DFT results

Within r²SCAN, CsSb(SO4)F2 (Pna21) is found to have an energy of formation of -2.02 eV/atom.